Simulation summary

## Si-III
r²SCAN results
remark: doubtful: two programs disagree under PBEsol
directionally averaged linear coefficient of thermal expansion (CTE) at room temperature: 2.817 ppm/°C
measured: Si (phase not stated): linear thermal expansion coefficient 2.6 10⁻⁶/K (thermally oxidized Si substrate)